| compound | symmetry | case | method | remark | result |
|---|---|---|---|---|---|
| a-Hf–Si–Zr–O (18 at.% Hf, 9 at.% Si, 6.3 at.% Zr and 66.7 at.% O) | - | - | r2SCAN+rVV10 | a learned potential made the glass | vibrational entropy at 300 K 2.24 k_B per atom; zero-point energy 77.3 meV/atom |
| cubic Ca$_{3}$Fe$_{4}$Sn$_{13}$ | Pm$\bar{3}$n, #223 | double counting: fixed, bands: r2scan, kelvin: 600 | r2SCAN+DMFT at 600 K with a fixed double counting | - | magnetic ions' share of the states at the poorer edge of the gap by DMFT, taken as 0 if there is no gap or a wide band sets it 0.00 %; electronic heat capacity coefficient by DMFT 108 mJ/(mol K²) |
| β-H$_{3}$RbSi | - | - | DFT-r2SCAN | doubtful | mean linear thermal expansion coefficient at 300 K 56.92 10⁻⁶/K; mean Grüneisen parameter at 300 K 1.521; heat capacity at constant pressure at 300 K 79.55 J/(mol K); entropy at 298.15 K 110.50 J/(mol K) |
| tetragonal FePdZr$_{2}$ | P4/mmm, #123 | - | DFT-r2SCAN | - | energy above hull 61 meV/atom; cohesive energy 5.40 eV/atom; states at Fermi level 0.66 per eV per atom; unenhanced Sommerfeld coefficient 6.24 mJ/(mol K²); density 8.12 g/cm³ |
| monoclinic CoCrNi$_{3}$ | Cm, #8 | - | PBEsol+DMFT | - | electronic heat capacity coefficient γ 36.340 mJ/(mol K²) |
| hexagonal AuCoSe$_{2}$ | P6$_{3}$/mmc, #194 | - | PBEsol+DMFT | - | electronic heat capacity coefficient γ 1.864 mJ/(mol K²) |
| monoclinic Ag$_{2}$Bi$_{5}$Sr$_{5}$ | C2/m, #12 | - | r2SCAN+rVV10 | - | energy above hull 34 meV/atom; cohesive energy 3.23 eV/atom; states at Fermi level 0.34 per eV per atom; unenhanced Sommerfeld coefficient 9.6 mJ/(mol K²); density 7.17 g/cm³; formation energy with spin-orbit coupling -0.820 eV/atom |
| hexagonal AuErIn | P$\bar{6}$2m, #189 | - | DFT-r2SCAN | 4f levels left out | energy above hull 0.0 meV/atom; states at Fermi level 0.32 per eV per atom; unenhanced Sommerfeld coefficient 2.25 mJ/(mol K²); density 11.96 g/cm³; formation energy with spin-orbit coupling -0.871 eV/atom |
| tetragonal Au$_{2}$Cs$_{3}$I$_{7}$ | I4/mmm, #139 | - | r2SCAN+rVV10 | - | energy above hull 41 meV/atom; cohesive energy 2.62 eV/atom; states at Fermi level 0.14 per eV per atom; unenhanced Sommerfeld coefficient 4.0 mJ/(mol K²); density 5.65 g/cm³; formation energy with spin-orbit coupling -0.929 eV/atom |
| GaAlSb2 | I-42d | - | DFT-r2SCAN | - | lowest optical phonon at the zone centre (negative if imaginary) 64.35 cm⁻¹; heat capacity at constant pressure at 300 K 93.20 J/(mol K) |
| monoclinic LaO$_{14}$P$_{5}$ | P2$_{1}$/c, #14 | - | DFT-r2SCAN | - | vibrational entropy (50 K) 30 J/(mol K); vibrational entropy (100 K) 94 J/(mol K); vibrational entropy (200 K) 222 J/(mol K); vibrational entropy (298 K) 332 J/(mol K); vibrational entropy (600 K) 590 J/(mol K); vibrational entropy (1000 K) 816 J/(mol K) |
| orthorhombic Ba$_{2}$IrSr | Immm, #71 | - | PBEsol+DMFT at 600 K with a fixed double counting | - | magnetic ions' share of the states at the poorer edge of the gap by DMFT, taken as 0 if there is no gap or a wide band sets it 0.00 %; electronic heat capacity coefficient by DMFT 7.2 mJ/(mol K²) |